Calculations on Ga2CuAgSe2Te2 (C2, monoclinic) with SevenNet-l3i5 (machine-learned potential) yield a conventional cell volume of 431.8 Å³ and a number of atoms in the cell of 16.